GGA-PBE predicts that ordered Ge$_{0.25}$Si$_{0.75}$ (P3m1) (-3% biaxial strain in the (0001) plane) has a total energy per atom referenced to zero strain of 26.05 meV atom⁻¹ and an average in-plane normal stress (+ tensile, − compressive) of -6.833 GPa.
GGA-PBEsol gives InAl$_2$PAs$_2$ (P3m1) a lowest q = 0 optical phonon frequency ν$_{opt}$ (minus sign if imaginary) of 47.06 1/cm, a Tr(κ$_L$)/3 at room temperature of 17.35 W/(m·K), a lattice thermal conductivity perpendicular to the c axis at room temperature of 20.57 W/(m·K), a κ$_{ph}$ ∥ c at room temperature of 10.91 W/(m·K) and an isotropic average of the lattice thermal conductivity tensor at room temperature in the absence of isotopic disorder of 17.37 W/(m·K).
GGA-PBEsol predicts that B19 WIr (Pmma) (+1.5% biaxial strain in the (001) plane, other dimensions held) has a dimensionless electron–phonon coupling λ$_{el}$-ph of 0.482 and a conduction-electron mean free path at room temperature of 7.597 nm.
PBE+D3(BJ) gives ordered Li$_2$Se$_{0.5}$S$_{0.5}$ (R-3m) (1 + 1 superlattice) a calculated band gap E$_g$ of 3.39 eV.
SevenNet-l3i5 (machine-learned potential) predicts that rock-salt HfN (+3% uniaxial strain along [001]) has a lowest q = 0 optical phonon frequency ν$_{opt}$ (minus sign if imaginary) of 351.3 1/cm.
r2SCAN meta-GGA predicts that SrAu$_2$Si$_2$ (I4/mmm) has a ξ$_0$ (clean limit, r2SCAN) of 1290 nm, a clean-limit London penetration depth (r2SCAN) of 42 nm, a λ$_{ep}$⟨(ħω)²⟩ with the r²SCAN functional of 205 meV² and an Allen-Dynes logarithmic average frequency ω$_{ln}$ calculated with the r2SCAN functional of 12.2 meV.
WC predicts that Zr$_2$Ni (I4/mcm) has a D(E) averaged from about 0.2 eV below to about 0.2 eV above E$_F$ of 1.013 states/eV per atom.
PBE+D3(BJ) predicts that a 2D sheet of berndtite (SnS$_2$) (P-3m1) (3 layers) has an energy of cleavage of 0.34 J/m².
r2SCAN meta-GGA predicts that MgFe$_2$As$_2$ (Pmma) has a volumetric mass density of 5.02 g/cm3, an energy relative to the most stable decomposition products of 74 meV atom⁻¹ and a cohesive energy per atom of 3.61 eV atom⁻¹.
VASP (PBEsol with hybrid band edges) predicts that Na-doped SnSe (10^15.4 cm⁻³) grown at 450 °C with an anion share of 0.9 (remark: in holes, at the solubility limit) has a doping limit in cm⁻³ (log10) of 19.88.
GGA-PBEsol predicts that NaNCO (R3m) has an a-axis lattice constant of 3.608 Å, a lattice parameter c of 15.10 Å, a volumetric mass density of 1.902 g/cm3 and an average distance from each atom to its closest neighbor of 1.511 Å. When it is measured, a = 3.576, c = 15.1 Å and the density is 1.937 g/cm³ (F5_1 type).
r2SCAN meta-GGA predicts that VNbC$_2$ (P-6) (on the lattice of TaNbC2) has a calculated band gap E$_g$ of 0.00 eV.